Calculated properties

1. AlO$_6$ScY$_2$ (C2/m): SevenNet-0 (machine-learned potential) unit-cell volume 232.3 Å³, number of atoms in the cell 20
2. Cu$_4$Nb$_3$Ru$_5$ (Pmmm): r2SCAN unit-cell volume (12 atoms) 166.3 Å³
3. Na$_3$(HSO$_4$)(SO$_4$)·2H$_2$O (P1): r2SCAN unit-cell volume 225.4 Å³, number of atoms in the cell 20, volume per atom 11.27 Å³
4. Bi$_3$Ca$_2$ (Immm): PET-OMat-S (machine-learned potential) unit-cell volume 330.8 Å³, number of formula units Z 2
5. AsCa$_4$Cd$_2$PSb$_2$ (Cm): TPSS unit-cell volume 552.4 Å³, number of formula units Z 2, volume per atom 27.62 Å³
6. As$_4$BaPd$_4$Sr (Cmmm): PBEsol unit-cell volume (20 atoms) 400.4 Å³, volume per atom 20.02 Å³
7. NbPt (Pmma): r2SCAN unit-cell volume 64.90 Å³, number of atoms in the cell 4
8. AlIn$_5$N$_6$ (Pmm2): PBEsol unit-cell volume (Z = 1) 174.5 Å³, volume per atom 14.54 Å³
9. Ag$_5$BaLa$_4$ (P4/mmm): r2SCAN unit-cell volume 288.8 Å³, number of formula units Z 1
10. In$_2$N (P6$_3$mc): PET-OMat-S (machine-learned potential) unit-cell volume 108.9 Å³, number of formula units Z 2
11. indium(II) sulfide (Fm$\bar{3}$m): r2SCAN+rVV10 unit-cell volume (Z = 4) 176.3 Å³
12. Cr$_6$N (P$\bar{3}$1m): MACE-MPA-0 (machine-learned potential) unit-cell volume (Z = 1) 78.23 Å³
13. BaF$_6$MgPb (Cmcm): PBEsol unit-cell volume (Z = 4) 508.6 Å³
14. MoS$_2$Se$_2$Ta (P$\bar{6}$m2): PBE+D3(BJ) unit-cell volume 115.3 Å³, number of atoms in the cell 6, volume per atom 19.22 Å³
15. AuBr$_2$I$_3$Tl$_2$ (P$\bar{1}$): PBEsol unit-cell volume (Z = 1) 281.0 Å³
16. As$_5$In$_7$Te$_3$ (P3m1): r2SCAN+rVV10 unit-cell volume 458.2 Å³, number of formula units Z 1, volume per atom 30.55 Å³
17. In$_2$N$_5$Sc$_3$ (I4/mmm): PET-MAD-S 1.6 (machine-learned potential) unit-cell volume 237.0 Å³, number of formula units Z 2
18. FeGaPb (F-43m): r2SCAN (remark: not the ground state) unit-cell volume 245.7 Å³, number of formula units Z 4
19. HgSnTa$_6$ (Pm$\bar{3}$): PBE unit-cell volume (8 atoms) 150.0 Å³, volume per atom 18.75 Å³
20. NiO$_{10}$Ti$_4$ (I4$_1$/a): r2SCAN unit-cell volume 663.0 Å³, number of atoms in the cell 60
21. Ti7Te8 (P3m1): r2SCAN+rVV10 unit-cell volume 347.2 Å³, number of atoms in the cell 15
22. AsBaGaRh$_2$ (I4mm): PET-OMat-S (machine-learned potential) unit-cell volume (Z = 2) 218.9 Å³, volume per atom 21.89 Å³
23. TiVAl2 (P4/mmm): r2SCAN unit-cell volume (Z = 1) 61.56 Å³
24. BaNa$_2$S$_2$ (P$\bar{3}$m1): r2SCAN unit-cell volume (Z = 1) 134.8 Å³